Simulation summary

rock-salt zirconium(IV) carbide by DFT (PBEsol) => electron-phonon coupling constant λ 0.173, electrons' mean free path at 300 K 22.13 nm
KYbV2O7 in C2 by r2SCAN meta-GGA => largest atomic moment 0.94 μB
BAl$_{2}$As$_{3}$ in P3m1 by DFT (PBEsol) => elastic Debye temperature 416.5 K
Hf2Co4SiGe in P4/mmm, 1 + 1 superlattice by DFT (PBEsol) => volume 12.8 Å³/atom